Simulation summary

[SevenNet-0 (machine-learned potential)] Zr4C3S (space group Cmmm, orthorhombic): enthalpy of formation = -1.07 eV per atom
[r²SCAN] Dy3PbC(310) (space group Pm-3m, cubic): specific surface energy = 1.30 J m⁻²